First-principles data

rev-vdW-DF2 gives Tl2PbCaSe2Br2 (R3m) a unit cell volume (hexagonal axes, Z = 3) of 768.4 Å³.